First-principles data

Task: estimate the r²SCAN result for Bi₃AgO₆ (Cmc2₁, No. 36).
Answer: DOS(EF) 0.17 per eV per atom

Task: estimate the r²SCAN result for Ir₂Ca₂Si₂B (C2/m, No. 12).
Answer: DOS(EF) 0.21 per eV per atom

Q: What does r²SCAN give for GaIr₂BaSi (P4/nmm, No. 129)?
A: The DOS(EF) is 0.33 per eV per atom.

Task: estimate the r²SCAN result for ScTi3Ru4 (Pmmm).
Answer: DOS(EF) 0.26 per eV per atom

Q: What does r²SCAN give for Y8RuAg2 (C2/m)?
A: The DOS(EF) is 0.67 per eV per atom.

Task: estimate the r²SCAN result for Y2Pd3PtSi4 (P-4m2).
Answer: DOS(EF) 0.42 per eV per atom

Task: estimate the r²SCAN result for CuRhLa (Imma, No. 74).
Answer: DOS(EF) 0.40 per eV per atom

Q: What does r²SCAN give for Sn₇Pd₁₂Ba₂ (P3̄, No. 147)?
A: The DOS(EF) is 0.51 per eV per atom.

Task: estimate the r2SCAN+rVV10 result for Sb₃Te (Pmm2, No. 25).
Answer: DOS(EF) 0.51 per eV per atom

Task: estimate the r²SCAN result for CaLaZn4 (Immm).
Answer: DOS(EF) 0.71 per eV per atom

Q: What does r²SCAN give for Zr₄SiAs (P4/mcc, No. 124)?
A: The DOS(EF) is 0.33 per eV per atom.

Q: What does r²SCAN give for Ga₅Ir₆Fe (Immm, No. 71)?
A: The DOS(EF) is 0.38 per eV per atom.

Task: estimate the r²SCAN result for Ga₂Ca₅N₄ (Cmce, No. 64).
Answer: DOS(EF) 0.22 per eV per atom

Q: What does r²SCAN give for PtPdNiMo (P4mm, No. 99)?
A: The DOS(EF) is 0.71 per eV per atom.

Q: What does r²SCAN give for GaFeMo (P6̄2m, No. 189)?
A: The DOS(EF) is 0.44 per eV per atom.

Task: estimate the r²SCAN result for TiPt7 (I4/mmm).
Answer: DOS(EF) 0.86 per eV per atom

Task: estimate the r²SCAN result for Sc2PdIn8 (P4/mmm).
Answer: DOS(EF) 0.38 per eV per atom

Task: estimate the r²SCAN result for Cu₂RhSc₆ (Immm, No. 71).
Answer: DOS(EF) 0.78 per eV per atom

Q: What does r²SCAN give for AlRu₂As (P4/mmm, No. 123)?
A: The DOS(EF) is 0.24 per eV per atom.

Task: estimate the r²SCAN result for CuNi₁₄Mg (Amm2, No. 38).
Answer: DOS(EF) 1.03 per eV per atom

Q: What does r²SCAN give for IrZrP (P2₁/m, No. 11)?
A: The DOS(EF) is 0.28 per eV per atom.

Task: estimate the r²SCAN result for bcc Pb.
Answer: DOS(EF) 0.58 per eV per atom

Q: What does r2SCAN+rVV10 give for AgBaSe₂ (P4/nmm, No. 129)?
A: The DOS(EF) is 0.12 per eV per atom.

Task: estimate the r²SCAN result for TiCrAl (Amm2).
Answer: DOS(EF) 0.63 per eV per atom

Task: estimate the r²SCAN result for Zn₁₂Ni₅Ba₂ (R3̄m, No. 166).
Answer: DOS(EF) 0.51 per eV per atom

Q: What does r²SCAN give for Ru₄Y₅Si₁₄ (P2₁/c, No. 14)?
A: The DOS(EF) is 0.33 per eV per atom.

Task: estimate the r²SCAN result for Ga₂Ni₄Sr (I4/mcm, No. 140).
Answer: DOS(EF) 0.84 per eV per atom

Task: estimate the r2SCAN+rVV10 result for BiCa₈As₅ (I4̄, No. 82).
Answer: DOS(EF) 0.62 per eV per atom

Task: estimate the r²SCAN result for MnCoSb (P4/nmm).
Answer: DOS(EF) 0.35 per eV per atom

Task: estimate the r²SCAN result for Rh₂FeMn₃As₃ (Amm2, No. 38).
Answer: DOS(EF) 0.45 per eV per atom

Q: What does r²SCAN give for Au₅Sc (P6̄2m, No. 189)?
A: The DOS(EF) is 0.54 per eV per atom.

Task: estimate the r²SCAN result for Al₄Pt₁₃Y₆ (Im3̄m, No. 229).
Answer: DOS(EF) 0.27 per eV per atom